Calculated properties

| Compound | Symmetry | Method | Result |
|---|---|---|---|
| MgCdS2 | P-4m2 | r²SCAN | conventional cell volume (4 atoms) 95.81 Å³ |
| Hf3Zr3Ge2Si | P-62m, no. 189 | GGA-PBEsol | volume of the conventional unit cell 173.1 Å³; number of formula units Z 1 |
| Ag2HgGeTe4 | I-4, no. 82 | MS1 | unit-cell volume (Z = 2) 506.3 Å³; volume per atom 31.65 Å³ |
| Sr3Mg3CdLa | I4mm, no. 107 | GGA-PBEsol | conventional cell volume (32 atoms) 1050 Å³ |
| TiTaO4 | P-4m2, no. 115 | SevenNet-l3i5 (machine-learned potential) | unit-cell volume (Z = 1) 62.73 Å³; volume per atom 10.45 Å³ |
| PtAlSn | F-43m, no. 216 | HSE | cell volume V 233.5 Å³; number of formula units Z 4; volume per atom 19.46 Å³ |
| MgLa2SiO6 | I4/m, no. 87 | rMS-RPBEl | cell volume V 225.9 Å³; number of formula units Z 2 |
| Mo4ZnGeC2 | P-6m2 | r²SCAN | unit-cell volume (Z = 1) 105.8 Å³ |
| Fe4Ni3Pt | I4/mmm, no. 139 | MACE-MPA-0 (machine-learned potential) | conventional cell volume (16 atoms) 194.4 Å³; volume per atom 12.15 Å³ |
| In3P2N | Cmc2_1, no. 36 | GGA-PBEsol | cell volume V (Z = 4) 516.0 Å³ |
| TeSeO6 | R-3, no. 148 | rev-vdW-DF2 | unit cell volume (hexagonal axes) 267.2 Å³; number of atoms in the cell 24; volume per atom 11.13 Å³ |
| TiPtCu | Cmcm, no. 63 | r²SCAN | cell volume 169.9 Å³; number of atoms in the cell 12 |